DFT results

When Sc2AlN3 (P-3m1) is calculated with PBE, the unit cell volume is 62.91 Å³, the number of atoms in the cell is 6 and the volume per atom is 10.48 Å³.
We ran r²SCAN+U on Fe2MoO5 (P21/m) and found that its unit cell volume is 227.8 Å³ and its number of atoms in the cell is 16.
When rutile SnO2 (P42/mnm) is calculated with PET-OMat-S (machine-learned potential), the unit cell volume is 75.76 Å³ and the number of atoms in the cell is 6.
When La2Pt3Ag3 (Amm2) is calculated with PBEsol, the unit cell volume is 327.6 Å³, the number of atoms in the cell is 16 and the volume per atom is 20.47 Å³.
We ran PET-OMat-S (machine-learned potential) on PbHgSSe (P3m1) and found that its unit cell volume is 134.8 Å³ and its number of formula units Z is 1.
When Sc5ZrAu4 (P4/mmm) is calculated with r2SCAN, the unit cell volume is 202.7 Å³ and the number of atoms in the cell is 10.
When ZrMoSe3Te (P3m1) is calculated with rVV10, the unit cell volume is 149.0 Å³ and the number of atoms in the cell is 6.
When Ag2CoSnS4 (I-4) is calculated with r²SCAN+rVV10, the unit cell volume is 354.9 Å³, the number of atoms in the cell is 16 and the volume per atom is 22.18 Å³.
We ran PBEsol on Sr2BaAl (P4mm) and found that its unit cell volume is 168.9 Å³ and its number of formula units Z is 1.
We ran rev-vdW-DF2 on PtBi2 (P31m) and found that its unit cell volume (Z = 3) is 237.4 Å³.
When SrTeF6 (P2_1/c) is calculated with r2SCAN, the unit cell volume (Z = 4) is 466.6 Å³.
We ran PET-OMat-S (machine-learned potential) on ZrNbC2 (R3m) and found that its unit cell volume (hexagonal axes, 12 atoms) is 150.2 Å³.
We ran r2SCAN on KAlSiS4 (I222) and found that its unit cell volume (Z = 2) is 365.1 Å³.
When Hf2TlN (P6_3/mmc) is calculated with r²SCAN+SOC, the unit cell volume (Z = 2) is 134.9 Å³.
We ran LDA on TiSn3S6Se2 (C2) and found that its unit cell volume (Z = 2) is 534.7 Å³ and its volume per atom is 22.28 Å³.
We ran MACE-MPA-0 (machine-learned potential) on CaBrCl (P2/m) and found that its unit cell volume is 190.2 Å³ and its number of formula units Z is 2.
We ran SevenNet-l3i5 (machine-learned potential) on Ba2Ag2SeTeF2 (P4mm) and found that its unit cell volume (8 atoms) is 196.7 Å³.
When W3S7O2 (Cmmm) is calculated with PBEsol, the unit cell volume (24 atoms) is 587.6 Å³ and the volume per atom is 24.48 Å³.
We ran r²SCAN+D4 on V2O5 (Pnma) and found that its unit cell volume (28 atoms) is 350.8 Å³.
When Na2BiNbO6 (P2_1/c) is calculated with r2SCAN, the unit cell volume is 244.6 Å³ and the number of atoms in the cell is 20.
When Na2CuP2O7 (C2/c) is calculated with r²SCAN+U, the unit cell volume (48 atoms) is 609.6 Å³.
When Na2HOCl (P2_1/m) is calculated with r2SCAN, the unit cell volume (Z = 2) is 150.6 Å³.
We ran PBEsol on Cs3Cl2Br (P-3m1) and found that its unit cell volume is 257.0 Å³, its number of atoms in the cell is 6 and its volume per atom is 42.83 Å³.
When ordered GeS0.25Se0.75 (Pm) is calculated with rev-vdW-DF2, the unit cell volume (8 atoms) is 183.6 Å³.
When ordered Zn0.25Hg0.75S0.5Te0.5 (P3m1) is calculated with SevenNet-0 (machine-learned potential), the unit cell volume (8 atoms) is 241.1 Å³.
When Ca3Ag2Ga (P4/mmm) is calculated with LDA, the unit cell volume (Z = 1) is 136.1 Å³ and the volume per atom is 22.68 Å³.
When RbLiCdS2 (F222) is calculated with PET-MAD-S 1.6 (machine-learned potential), the unit cell volume is 488.7 Å³, the number of formula units Z is 4 and the volume per atom is 24.44 Å³.
When Ca3NbO5 (P-1) is calculated with r2SCAN, the unit cell volume is 250.2 Å³ and the number of atoms in the cell is 18.
We ran r2SCAN on Zn2ZrTe4 (R-3m) and found that its unit cell volume (hexagonal axes, Z = 3) is 662.6 Å³.
When RuBi2 (Pnnm) is calculated with r²SCAN+rVV10, the unit cell volume (6 atoms) is 142.3 Å³.
When Mg16Ga8SbP7N32 (Cm) is calculated with r²SCANh, the unit cell volume is 1423 Å³ and the number of formula units Z is 2.
We ran LDA on Bi2O3 (Fd-3m) and found that its unit cell volume is 1329 Å³ and its number of atoms in the cell is 80.